{"formula": "LaPd2Al3", "sg": "C2/m", "xc": "PBEsol, quasi-harmonic to first order, at constant pressure, with the electrons' part, if any", "isobaric heat capacity Cp at 300 K (PBEsol) [J/(mol K)]": 144.0}
{"formula": "Bi2AgRbSe4", "sg": "R-3m", "case": "element: Ag", "xc": "PET-MAD, harmonic (on a structure that the potential relaxed and DFT didn't)", "ω_upper/ω_lower of the lowest phonon gap (MLIP, 1 if none)": 1, "MLIP zero-point energy E_ZPE [meV per atom]": 16.2, "vibrational contribution to the entropy at T = 298 K (ML potential) [J/(mol K)]": 395.2, "lattice specific heat Cv at 298 K (harmonic phonons, ML potential) [J/(mol K)]": 196.0, "Ag phonon band center (MLIP) [cm⁻¹]": 55, "rms displacement of Ag along one axis at 298 K from a machine-learned potential [angstrom]": 0.171}
{"formula": "CaGaSi", "sg": "P-6m2", "xc": "r2SCAN with the coupling to phonons", "electronic heat capacity coefficient γel (r2SCAN functional) [mJ/(mol K²)]": 5.27, "measured": "CaGaSi (phase not stated): Sommerfeld coefficient = 3.9 mJ/(mol K²)"}
{"formula": "A15 PtTi3", "xc": "PBEsol", "lowest zone-center optical phonon frequency (negative if imaginary) [cm⁻¹]": 117.8, "orientation-averaged linear thermal expansion coefficient αL(300 K) [10⁻⁶/K]": 9.144, "Grüneisen parameter at 300 K": 1.823, "Cp (300 K) [J/(mol K)]": 97.84, "standard entropy at 298.15 K [J/(mol K)]": 127.20}